## Al2Cu4Ti3 (P-3m1)
r2SCAN results
atomic volume: 13.9 Å³ per atom